First-principles data

In$_3$Ag$_2$RhY$_3$ (P$\bar{6}$2m, #189) / r2SCAN meta-GGA / mean Bader charge on yttrium atoms 1.66 e / mean Bader charge on rhodium atoms -1.30 e / mean Bader charge on silver atoms -1.41 e / mean Bader charge on indium atoms -0.29 e
AuBaAs (P6$_3$/mmc, #194) / r2SCAN+rVV10 / Im ε$_{inter}$ at ħω = 3 eV 9.1 / Im ε$_{inter}$ at ħω = 5 eV 7.7